* AlI3O9 (space group P63, No. 173), absolute temperature 300 K: r2SCAN frequency at 50% cumulative lattice thermal conductivity 39 cm⁻¹, frequency at 90% cumulative lattice thermal conductivity 102 cm⁻¹
* BaHf2Mg2O7 (space group I4/mmm, No. 139), absolute temperature 300 K: r2SCAN frequency at 50% cumulative lattice thermal conductivity 92 cm⁻¹, frequency at 90% cumulative lattice thermal conductivity 362 cm⁻¹